formula; symmetry; system; functional; remark; highest phonon wavenumber at q = 0 (without LO–TO splitting) [1/cm]
GeSi9Sn2; No. 156; under uniaxial strain of +2.4% in the [0001] direction; DFT-PBEsol; without LO-TO splitting; 465
RuRhAl; Cmcm; on the lattice of RuCoAl; MACE-MPA-0 (machine-learned potential); without LO-TO splitting; 396
CoNiZnZr; No. 216; -; DFT-HSE06; without LO-TO splitting; 233
K3VO4; I-42m; -; DFT-r2SCAN; without LO-TO splitting; 830
SrLaAg2Sn2; P-3m1; -; vdW-DF-cx; without LO-TO splitting; 168
C6H8N2O2; No. 14; at 2 GPa; rVV10; without LO-TO splitting; 3107
Hf2S4Se4TaW; No. 12; -; rVV10; without LO-TO splitting; 320
RbTi2(PO4)3; R-3c; -; DFT-r2SCAN; without LO-TO splitting; 1222